{"formula": "HfTiCoNi", "sg": "Amm2", "xc": "DFT-HSE06", "volume of the conventional unit cell [Å³]": 116.0, "number of formula units Z": 2}
{"formula": "Ca2MgScS4", "sg": "P2/m", "xc": "DFT-r2SCAN", "volume of the unit cell [Å³]": 160.7, "number of formula units Z": 1}
{"formula": "PdSn5Sb4", "sg": "I4/mmm", "xc": "DFT-r2SCAN", "cell volume V [Å³]": 543.7, "number of formula units Z": 2}
{"formula": "Cu5Be2I9", "sg": "P1", "xc": "r2SCAN+rVV10", "volume of the unit cell [Å³]": 450.9, "number of formula units Z": 1}
{"formula": "Na2AgAuS2", "sg": "P-6m2", "xc": "DFT-r2SCAN", "cell volume (Z = 1) [Å³]": 123.4}
{"formula": "orthorhombic PtSi", "sg": "Pnma", "xc": "DFT-PBE", "conventional cell volume [Å³]": 123.1, "number of atoms in the cell": 8}
{"formula": "CdGePSb", "sg": "I2_12_12_1", "xc": "DFT-PBEsol", "cell volume V [Å³]": 421.0, "number of atoms in the cell": 16}
{"formula": "Ir3ZnIn2", "sg": "P-3m1", "xc": "DFT-PBEsol", "unit-cell volume (Z = 1) [Å³]": 93.12}
{"formula": "Si4Se9", "sg": "P2_1", "xc": "r2SCAN+rVV10", "unit cell volume [Å³]": 1453, "number of formula units Z": 4}
{"formula": "InSb", "sg": "P4/nmm", "xc": "DFT-PBEsol", "unit-cell volume (4 atoms) [Å³]": 110.0, "volume per atom [Å³]": 27.51}
{"formula": "ordered CsPbI1.5ClBr0.5", "sg": "Amm2", "xc": "PET-OMat-S (machine-learned potential)", "cell volume V [Å³]": 885.0, "number of atoms in the cell": 20}
{"formula": "NpI3Br", "sg": "Cmcm", "xc": "r2SCAN+rVV10", "unit cell volume [Å³]": 858.0, "number of atoms in the cell": 20, "volume per atom [Å³]": 42.90}
{"formula": "W4Pt3", "sg": "I4mm", "xc": "EAM (force field)", "remark": "doubtful: it relaxed to a cell whose proportions differ from the given one's by over 8%", "unit cell volume (14 atoms) [Å³]": 231.1}
{"formula": "LiSeBr4", "sg": "P-1", "xc": "r2SCAN+rVV10", "cell volume V (6 atoms) [Å³]": 164.5}
{"formula": "Mg2Sc3S5", "sg": "I4/mmm", "xc": "r2SCAN+rVV10", "conventional cell volume (20 atoms) [Å³]": 350.8}
{"formula": "CaSb10O10S6", "sg": "C2/c", "xc": "DFT-r2SCAN", "cell volume V [Å³]": 2225, "number of atoms in the cell": 108}
{"formula": "SnMo2Se5", "sg": "P312", "xc": "r2SCAN+rVV10", "unit cell volume [Å³]": 1107, "number of formula units Z": 6}
{"formula": "Nb3FeCu", "sg": "Fmmm", "xc": "DFT-r2SCAN", "volume of the conventional unit cell [Å³]": 636.1, "number of formula units Z": 8}
{"formula": "ScGe2SbSe5", "sg": "Cm", "xc": "DFT-HSE06", "volume of the conventional unit cell [Å³]": 465.8, "number of atoms in the cell": 18, "volume per atom [Å³]": 25.88}
{"formula": "CaMg4Sn5", "sg": "P4/mmm", "xc": "DFT-r2SCAN", "unit-cell volume (Z = 1) [Å³]": 246.9}
{"formula": "TiCo2P2", "sg": "P-3m1", "xc": "PET-OMat-S (machine-learned potential)", "unit cell volume (Z = 1) [Å³]": 65.43}
{"formula": "Sc2TiAlO", "sg": "P4/mmm", "xc": "TM", "cell volume V (5 atoms) [Å³]": 78.69}
{"formula": "KAlZr2O6", "sg": "Amm2", "xc": "SevenNet-l3i5 (machine-learned potential)", "volume of the unit cell [Å³]": 377.1, "number of formula units Z": 2, "volume per atom [Å³]": 18.86}
{"formula": "ScTaCl8", "sg": "P2", "xc": "PBE+D3(BJ)", "unit cell volume (10 atoms) [Å³]": 264.1}
{"formula": "Li8CuAg2AuSb4", "sg": "I-42m", "xc": "DFT-r2SCAN", "unit-cell volume [Å³]": 553.9, "number of formula units Z": 2, "volume per atom [Å³]": 17.31}
{"formula": "Li5CaZn5Sn", "sg": "Cm", "xc": "SG4", "unit cell volume (24 atoms) [Å³]": 408.0}
{"formula": "CuAlTe2", "sg": "I-42d", "xc": "r2SCAN+D3", "unit cell volume [Å³]": 430.7, "number of formula units Z": 4}
{"formula": "Cu2ZnSiTe2S2", "sg": "C2", "xc": "r2SCAN+rVV10", "unit cell volume [Å³]": 345.6, "number of formula units Z": 2, "volume per atom [Å³]": 21.60}
{"formula": "Na2Pb2MgO6", "sg": "C2/m", "xc": "DFT-r2SCAN", "volume of the unit cell [Å³]": 301.4, "number of formula units Z": 2}
{"formula": "AgPt7Ge2", "sg": "Cm", "xc": "DFT-PBEsol", "cell volume (20 atoms) [Å³]": 320.9, "volume per atom [Å³]": 16.04}
{"formula": "Ga5AlSb6", "sg": "P3m1", "xc": "PET-OMAD-S+D3(BJ) (machine-learned potential)", "unit cell volume [Å³]": 331.4, "number of atoms in the cell": 12}
{"formula": "wurtzite AlN", "sg": "P63mc", "xc": "DFT-r2SCAN", "conventional cell volume [Å³]": 41.61, "number of atoms in the cell": 4}